First-principles data

TlPaWO6 in Imma
functional: DFT (r2SCAN)
E above hull: 79 meV per atom
E_coh: 6.36 eV per atom
density ρ: 7.45 g cm⁻³
DFT+SOC formation energy: -2.624 eV per atom

C10H8N2O4Zn in P-1, triclinic
functional: r2SCAN+rVV10
E above hull: 327 meV per atom
E_coh: 5.00 eV per atom
density ρ: 1.98 g cm⁻³

Cs4NpBr7 in C2/m, monoclinic
functional: r2SCAN+rVV10
E above hull: 66 meV per atom
E_coh: 3.52 eV per atom
density ρ: 4.23 g cm⁻³
DFT+SOC formation energy: -1.963 eV per atom

In6I3BrCl2 in C2/m
functional: r2SCAN+rVV10
E above hull: 51 meV per atom
E_coh: 2.70 eV per atom
density ρ: 4.96 g cm⁻³
DFT+SOC formation energy: -0.659 eV per atom

CeMnON in Pmc21, orthorhombic
functional: DFT (r2SCAN)
E above hull: 243 meV per atom
E_coh: 5.55 eV per atom
density ρ: 6.43 g cm⁻³

KCdAcCl6 in P-31c, trigonal
functional: r2SCAN+rVV10
E above hull: 107 meV per atom
E_coh: 3.77 eV per atom
density ρ: 3.43 g cm⁻³
DFT+SOC formation energy: -2.217 eV per atom

Cu2NiO2 in C2/c, monoclinic
functional: r2SCAN+U
E above hull: 168 meV per atom
density ρ: 5.77 g cm⁻³

Rb3Ag3P2 in R-3m
functional: r2SCAN+rVV10
E above hull: 0.0 meV per atom
E_coh: 2.77 eV per atom
density ρ: 4.78 g cm⁻³

RbCdRhBr6 in P312, trigonal
functional: r2SCAN+rVV10
E above hull: 60 meV per atom
E_coh: 2.88 eV per atom
density ρ: 4.31 g cm⁻³

C26H30N4O9 in C2, monoclinic
functional: r2SCAN+rVV10
E above hull: 307 meV per atom
E_coh: 4.77 eV per atom
density ρ: 1.45 g cm⁻³

Li2Ba2USe5 in C2/m
functional: r2SCAN+rVV10
E above hull: 0.0 meV per atom
E_coh: 4.62 eV per atom
density ρ: 5.63 g cm⁻³
DFT+SOC formation energy: -1.899 eV per atom

Hg3PaSe2F6 in C2/m, monoclinic
functional: r2SCAN+rVV10
E above hull: 35 meV per atom
E_coh: 3.96 eV per atom
density ρ: 7.92 g cm⁻³
DFT+SOC formation energy: -2.311 eV per atom